Computed values

r²SCAN predicts that Ca4MgAg3 (P4/mmm) has a real part of the dielectric constant at a wavelength of 633 nm of -6.8 and an ε″(633 nm) of 7.0. r2SCAN+rVV10 predicts that Sn5SbTe4 (R-3m) has a width of the photon-energy interval showing hyperbolic behaviour of 0.00 eV, a C* of 5, a CIE 1976 lightness (L*) of 88.5, an a* value of 4, a b* of -2 and a smallest eigenvalue of the plasma frequency tensor of 3.61 eV. rVV10 gives C6H8N8O8 (C2/m) (pressurized to 1.5 GPa) a harmonic mean of the directional hole effective masses of 1.162 m_e. r2SCAN+rVV10 with HSE06 band edges gives the Nb(110)/HfO2(100) (polar orthorhombic hafnia structure) interface an electron barrier height of 1.73 eV.